Simulation summary

Al4C2SeS in I-4, S vacancy
functional: r2SCAN with HSE06 band edges
remark: further charges may be stable
emission width at 300 K (hole capture at charge +1): 0.44 eV

Hf2Ni9As in P4/mmm
functional: DFT-r2SCAN
absorption of a small sphere in water (400 to 700 nm): 11 μm²/μm³
absorption of a small sphere in water (700 to 1350 nm): 2.7 μm²/μm³

RbWOBr4 in C2/m
functional: DFT-r2SCAN
barrier to sliding: 1.74 meV/Å²
barrier to sliding, at the harder gap if there are two: 1.74 meV/Å²

Ca-Pt-Ga compound Ca3Pt7Ga2 in R-3m
functional: DFT-r2SCAN
unscreened plasma energy of free electrons: 3.05 eV
least unscreened plasma energy over polarisations: 2.82 eV
lowest plasmon: 12.01 eV
plasmonic quality −ε1/ε2 at 633 nm: 0.27
sunlight absorbed by an opaque piece: 37 %
daylight through a 10 nm film: 23 %

La-Ag-Ga compound La3Ag2Ga3 in Cmcm
functional: DFT-r2SCAN
interband ε2 (0.5 eV): 58
interband ε2 (0.75 eV): 42
interband ε2 (1 eV): 36
interband ε2 (1.25 eV): 26
interband ε2 (1.5 eV): 22
interband ε2 (2 eV): 19

Rb2VPoSe2 in C2/m
functional: DFT-HSE06
sizes of the largest moments within atomic spheres (V): 0.85 μB

silver palladium selenide (AgPd4Se8) in F-43m
functional: DFT-r2SCAN
permittivity at 633 nm (ε1): 3.5
permittivity at 633 nm (ε2): 22

lithium hafnium bromide (Li2HfBr6) in P-31m
functional: vdW-DF
elastic constant C33: 20.04 GPa
elastic constant C44: 3.37 GPa
Poisson's ratio (Hill average): 0.268

BaZn2Si2O7 in Cmcm, 300 K
functional: DFT-r2SCAN
median free path (heat carriers): 26 nm
median speed (heat carriers): 2.3 km/s
median lifetime (heat carriers): 9.3 ps

Fr2Tl3F5 in C2/m
functional: DFT-HSE06
calculated band gap: 3.69 eV

LaPS4 in I41/acd
functional: r2SCAN+rVV10
bulk modulus: 40 GPa

C7H10N2O in Pca21
functional: r2SCAN+rVV10
electron effective mass: 4.20 electron masses

PtIn6Ge2 in P-62m
functional: DFT-r2SCAN
states at the Fermi level: 0.40 per eV per atom

ordered Ba0.5Sr0.5Zn in Pmc2_1
functional: DFT-r2SCAN
remark: metallic, and in good metals electrons carry most of the heat
bulk over shear modulus: 2.89
longitudinal sound speed: 2.77 km/s
transverse sound speed: 1.35 km/s
mean sound speed: 1.52 km/s
Debye temperature: 140 K
minimum lattice thermal conductivity: 0.29 W/(m K)

cesium platinum silicide (CsPt2Si2) in I4/mmm
functional: DFT-r2SCAN
magnetic moment: 0.00 μB per atom

AcTl2O in P4/nmm
functional: r2SCAN+rVV10
nearest neighbours (Ac–O): 2.46 Å
nearest neighbours (Tl–Tl): 3.12 Å

Ru-Au-Zn compound Ru2AuZn9 in P4/mmm
functional: DFT-r2SCAN
permittivity at 633 nm (ε1): -7.8
permittivity at 633 nm (ε2): 19

Au2GeS3 in Cmc21, neutral Ge vacancy, Ge-rich
functional: r2SCAN+rVV10
formation energy: 2.99 eV

RuSbO4 in P21/c
functional: DFT-r2SCAN
Neel temperature: 54 K
mean field temperature: 96 K
Curie Weiss temperature: -106 K
magnon bandwidth: 58 meV
fastest magnon speed: 17 km/s
slowest magnon speed: 8.8 km/s

Ca-Mg compound CaMg2 in I4/mmm
functional: DFT-r2SCAN
mean interband ε2 from 800 to 2500 nm: 31

cubic LaAlO3(110)/monoclinic ZrSe3(001) heterointerface
functional: r2SCAN+rVV10 with HSE06 band edges
valence offset (film less substrate): -1.34 eV
conduction offset (film less substrate): 2.59 eV

magnesium zirconium oxide (Mg3ZrO5) in Pmma
functional: DFT-r2SCAN
magnetic moment: 0.00 μB per atom

Sc3Rh4As4 in Immm
functional: DFT-r2SCAN
bulk modulus: 158 GPa

ZnTiN2 in Pna21, (100) surface, atoms: as cut
functional: DFT-r2SCAN
surface semilocal ionisation energy: 4.79 eV
surface semilocal electron affinity: 2.11 eV

Dy-Al compound DyAl3 in P6_3/mmc
functional: DFT-r2SCAN
unscreened plasma energy of free electrons: 4.48 eV
least unscreened plasma energy over polarisations: 4.26 eV
lowest plasmon: 15.13 eV
sunlight absorbed by an opaque piece: 38 %
daylight through a 10 nm film: 15 %
width of hyperbolic range: 0.00 eV

silver zinc tin sulfide (Ag2ZnSnS4) in I-42m, n-type conduction
functional: r2SCAN + spin-orbit coupling
remark: The undoped crystal's own electrons and holes change the coefficient by 10 μV/K or more up to 10¹⁸ per cm³ at 900 K, and the second set's often at heavier doping and lower temperature too. Those values hang on the gap, and on giving electrons and holes the same relaxation time. r2SCAN usually makes a gap too narrow. HSE06 gives these bands a gap of 1.34 eV
highest power factor over relaxation time (with a coefficient of at least 100 microvolt per K, 900 K): 7.6 ×10¹⁰ W/(m K² s)

lithium thallium bromide (Li4TlBr5) in P3m1
functional: r2SCAN+rVV10
energy above hull: 60 meV/atom
cohesive energy: 3.14 eV/atom
density: 3.79 g/cm³
formation energy with spin-orbit coupling: -1.502 eV/atom

rubidium sodium protactinium selenide (Rb2Na2PaSe4) in C2/m
functional: r2SCAN+rVV10
electrons per atom (filled shells, Rb 4p): 6.0
band centre from the valence band top (filled shells, Rb 4p): -11.94 eV
electrons per atom (filled shells, Pa 6d): 2.4
electrons per atom (filled shells, Pa 5f): 1.8
band centre from the valence band top (filled shells, Pa 5f): -0.91 eV
electrons per atom (filled shells, Se 4p): 4.9

Mn-Au compound MnAu3 in P6_3/mmc, (0001) face, 9.4 Å thick
functional: DFT-r2SCAN
remark: not the ground state
calculated band gap: 0.00 eV

Ni-Ag-In compound Ni5AgIn9 in P31m
functional: MACE-MPA-0 (machine-learned potential)
shear modulus (Hill average): 37.40 GPa
Young's modulus (Hill average): 97.60 GPa
elastic constant C11: 125.6 GPa
elastic constant C12: 62.90 GPa
elastic constant C13: 51.78 GPa
elastic constant C33: 169.1 GPa

barium gallium bismuth oxide (Ba2GaBiO) in P2_1/m
functional: r2SCAN+rVV10
electron effective mass: 0.20 electron masses

bismuth selenide (BiSe2) in C2/m
functional: r2SCAN+rVV10
hole mass (along b): 0.31 m_e
hole mass (at 12° from the normal to the ab plane): 0.47 m_e
hole mass (at 12° from a): 1.1 m_e